DFT results

Ga3LaSr (Cmcm, no. 63)
functional: r2SCAN meta-GGA
volume of the conventional unit cell (20 atoms): 531.8 Å³